According to r2SCAN+rVV10, As2RbSe4 [P-1, #2] has an energy separation ΔE to the next valence band of 0.29 eV. According to r2SCAN+rVV10, AsBaCu [I41md, #109] has an energy separation ΔE to the next valence band of 0.30 eV. According to DFT-r2SCAN, Na3S8TeY3 [R-3m, #166] has an energy separation ΔE to the next valence band of 0.72 eV. At the r2SCAN+rVV10 level, Mg3Te4Zn [P-43m, #215] shows an energy separation ΔE to the next valence band of 0.00 eV. At the r2SCAN+rVV10 level, TlCeAlS4 [P21/m] shows an energy separation ΔE to the next valence band of 0.23 eV. At the r2SCAN+rVV10 level, C4H12AlN [P21/c, #14] shows an energy separation ΔE to the next valence band of 0.00 eV. At the r2SCAN+rVV10 level, CaCl8Cs3Rb3 [R-3m, #166] shows an energy separation ΔE to the next valence band of 0.00 eV. At the r2SCAN+rVV10 level, BaSr(CN2)I2 [Cm] shows an energy separation ΔE to the next valence band of 0.20 eV. At the r2SCAN+rVV10 level, AgBr6K2Tl3 [C2/m, #12] shows an energy separation ΔE to the next valence band of 0.11 eV. At the r2SCAN+rVV10 level, Cl6Cs2CuSc [Fm-3m, #225] shows an energy separation ΔE to the next valence band of 0.00 eV. At the r2SCAN+rVV10 level, C12H16NiS8 [P1, #1] shows an energy separation ΔE to the next valence band of 0.68 eV. At the DFT-r2SCAN level, BaNa2O4Ti [I-42m, #121] shows an energy separation ΔE to the next valence band of 0.13 eV. According to DFT-r2SCAN, GeMgO12S3 [R3c, #161] has an energy separation ΔE to the next valence band of 0.00 eV. According to r2SCAN+rVV10, wurtzite FH4N has an energy separation ΔE to the next valence band of 0.00 eV. According to r2SCAN+rVV10, C7H6FNO4 [C2/c, #15] has an energy separation ΔE to the next valence band of 0.00 eV. According to DFT-r2SCAN, Rb3LaAc2O6 [C2/m] has an energy separation ΔE to the next valence band of 0.03 eV. At the r2SCAN+rVV10 level, Br4CdCsTl [P21/m, #11] shows an energy separation ΔE to the next valence band of 0.15 eV. At the DFT-r2SCAN level, Al2Mg3O12Si3 [Ia-3d, #230] shows an energy separation ΔE to the next valence band of 0.00 eV. At the r2SCAN+rVV10 level, C14H10O4S2 [C2/c, #15] shows an energy separation ΔE to the next valence band of 0.00 eV. According to DFT-r2SCAN, HLaS2 [P21/m, #11] has an energy separation ΔE to the next valence band of 0.14 eV. At the DFT-r2SCAN level, CdGe2Na4Se6 [C2, #5] shows an energy separation ΔE to the next valence band of 0.01 eV. According to r2SCAN+rVV10, BaS4Sn2Tl2 [C2/m, #12] has an energy separation ΔE to the next valence band of 1.26 eV. According to DFT-r2SCAN, CaO6PdY2 [P21/c, #14] has an energy separation ΔE to the next valence band of 0.16 eV. According to DFT-r2SCAN, Ba3Bi2O6 [P-1] has an energy separation ΔE to the next valence band of 0.03 eV.